crystal & space group & functional & remark & most imaginary phonon frequency [cm-1] \\
\hline
W2MoTe4Se2 & P3m1 & r2SCAN+rVV10 & has imaginary modes & -8 \\
6H-BaFeO$_3$ & - & r2SCAN+U & has imaginary modes & -478 \\